Task: estimate the r2SCAN+rVV10 with HSE06 band edges result for In substituting for Cd in stannite Ag$_2$CdSnS$_4$.
Answer: (+/0) charge transition level above the VBM 1.29 eV and donor ionization energy (+/0) 0.02 eV

Task: estimate the r2SCAN with HSE06 band edges result for an O interstitial in foordite SnNb$_2$O$_6$ (remark: further charges may be stable).
Answer: (0/2-) charge transition level above the VBM 1.53 eV and (0/2-) charge transition level below the CBM 0.97 eV

Q: What does r2SCAN+rVV10 with HSE06 band edges give for W vacancy in WMoS4 in P-3m1?
A: The acceptor ionization energy (0/-) is 0.40 eV, the (0/-) charge transition level below the CBM is 0.95 eV, the (-/2-) charge transition level above the VBM is 0.70 eV and the (-/2-) charge transition level below the CBM is 0.65 eV.

Task: estimate the r2SCAN+rVV10 with HSE06 band edges result for a H interstitial in Li$_2$HPO$_3$·H$_2$O in P2$_1$/c, No. 14.
Answer: (+/-) charge transition level above the VBM 4.38 eV and (+/-) charge transition level below the CBM 3.53 eV

Task: estimate the r2SCAN with HSE06 band edges result for Li on Be's site in BeCN2 in I-42d (remark: further charges may be stable).
Answer: acceptor ionization energy (0/-) 1.33 eV and (0/-) charge transition level below the CBM 4.47 eV

Q: What does r2SCAN+rVV10 with HSE06 band edges give for N on Se's site in GaSe in C2/m (site 4i at 0.34 0 0.32)?
A: The acceptor ionization energy (0/-) is 0.59 eV and the (0/-) charge transition level below the CBM is 1.56 eV.

Q: What does HSE06 give for a vacant Ge site in Ge$_2$ON$_2$ in Cmc2$_1$, No. 36?
A: The (2-/4-) charge transition level above the VBM is 4.26 eV and the (2-/4-) charge transition level below the CBM is 0.17 eV.

Q: What does r2SCAN with HSE06 band edges give for an interstitial H atom in Zn$_2$GeSiN$_4$ in I$\bar{4}$, No. 82?
A: The (+/-) charge transition level above the VBM is 3.30 eV and the (+/-) charge transition level below the CBM is 0.71 eV.

Q: What does HSE06 give for Be substituting for Ga adjacent to an As antisite on the Ga site in GaAs?
A: The (+/0) charge transition level above the VBM is 0.74 eV, the donor ionization energy (+/0) is 0.61 eV, the acceptor ionization energy (0/-) is 1.10 eV and the (0/-) charge transition level below the CBM is 0.25 eV.

Task: estimate the r2SCAN with HSE06 band edges result for Cl substituting for O in alpha-Mg$_2$GeO$_4$ (site 8d at 0.16 0.52 0.27).
Answer: (+/-) charge transition level above the VBM 4.51 eV

Task: estimate the HSE06 result for P substituting for Si in wadsleyite (Mg$_2$SiO$_4$) in Imma, No. 74.
Answer: (+/-) charge transition level above the VBM 4.90 eV and (+/-) charge transition level below the CBM 1.73 eV

Task: estimate the r2SCAN with HSE06 band edges result for a vacant Ga site in chalcopyrite GaAs$_{0.5}$P$_{0.5}$ (remark: further charges may be stable).
Answer: (+/-) charge transition level above the VBM 0.58 eV, (+/-) charge transition level below the CBM 1.48 eV, (-/2-) charge transition level above the VBM 0.72 eV, (-/2-) charge transition level below the CBM 1.33 eV, (2-/3-) charge transition level above the VBM 0.94 eV and (2-/3-) charge transition level below the CBM 1.12 eV

Task: estimate the r2SCAN with HSE06 band edges result for Mo substituting for As in CsPbAsO$_4$ in P2$_1$/m, No. 11 (remark: further charges may be stable).
Answer: (+/0) charge transition level above the VBM 3.72 eV, donor ionization energy (+/0) 1.01 eV, acceptor ionization energy (0/-) 3.77 eV, (0/-) charge transition level below the CBM 0.96 eV, (-/2-) charge transition level above the VBM 4.40 eV and (-/2-) charge transition level below the CBM 0.33 eV

Task: estimate the r2SCAN with HSE06 band edges result for Ho substituting for Ag in Ag$_2$GaBO$_4$ in I$\bar{4}$, No. 82 (site 2a at 0 0 0) (remark: further charges may be stable; 4f levels left out).
Answer: (2+/+) charge transition level above the VBM 1.93 eV, (2+/+) charge transition level below the CBM 0.14 eV and donor ionization energy (+/0) 0.04 eV

Q: What does r2SCAN+rVV10 with HSE06 band edges give for Mg on W's site in 2H-WS2 in P63/mmc (remark: further charges may be stable)?
A: The acceptor ionization energy (0/-) is 0.32 eV, the (0/-) charge transition level below the CBM is 1.26 eV, the (-/2-) charge transition level above the VBM is 0.93 eV and the (-/2-) charge transition level below the CBM is 0.64 eV.

Q: What does r2SCAN+rVV10 with HSE06 band edges give for V vacancy in V2O5 in Pnma (site 4c at 0.37 0.25 0.02) (remark: further charges may be stable)?
A: The (-/2-) charge transition level above the VBM is 2.54 eV, the (-/2-) charge transition level below the CBM is 1.02 eV, the (2-/3-) charge transition level above the VBM is 3.38 eV and the (2-/3-) charge transition level below the CBM is 0.18 eV.

Q: What does HSE06 give for La substituting for Ba in Ba$_2$Y$_2$O$_5$ in C2/m, No. 12?
A: The (+/0) charge transition level above the VBM is 4.31 eV and the donor ionization energy (+/0) is 0.04 eV.

Task: estimate the HSE06 result for Sr substituting for Hf adjacent to F substituting for O in ordered Hf$_{0.5}$Zr$_{0.5}$O$_2$ in Pc, No. 7 (an ordered alloy) (remark: the host may rearrange around F_O–Sr_Hf(+2); the host may rearrange around F_O–Sr_Hf(+1)).
Answer: (2+/+) charge transition level above the VBM 0.56 eV and (2+/+) charge transition level below the CBM 5.02 eV

Q: What does r2SCAN with HSE06 band edges give for Nb substituting for Hf in Ba$_2$HfTiO$_6$ in P4mm, No. 99?
A: The acceptor ionization energy (0/-) is 3.66 eV.

Task: estimate the DD-RSH-CAM result for O on I's site in α-BeI2 in Ibam (remark: further charges may be stable).
Answer: acceptor ionization energy (0/-) 1.83 eV and (0/-) charge transition level below the CBM 4.06 eV

Task: estimate the r2SCAN+rVV10 with HSE06 band edges result for Sn substituting for As in As$_2$Se$_3$ in C2/m, No. 12 (site 4i at 0.3 0 0.86) (remark: further charges may be stable).
Answer: (+/0) charge transition level above the VBM 0.95 eV and donor ionization energy (+/0) 0.10 eV

Q: What does HSE06 give for a vacant S site in 4H-SnS$_2$ (site 2a at 0 0 0.12) (remark: further charges may be stable)?
A: The (2+/+) charge transition level above the VBM is 1.29 eV, the (2+/+) charge transition level below the CBM is 0.86 eV, the (+/0) charge transition level above the VBM is 1.33 eV and the donor ionization energy (+/0) is 0.82 eV.

Task: estimate the DD-RSH-CAM result for Cu on C's site in C in Fd-3m.
Answer: (2+/+) charge transition level above the VBM 0.20 eV, (2+/+) charge transition level below the CBM 5.37 eV, acceptor ionization energy (0/-) 2.45 eV, (0/-) charge transition level below the CBM 3.12 eV and (-/2-) charge transition level above the VBM 4.19 eV

Task: estimate the HSE06 result for Al substituting for Hf in Th3P4-type Hf$_3$N$_4$.
Answer: (+/-) charge transition level above the VBM 0.14 eV and (+/-) charge transition level below the CBM 1.81 eV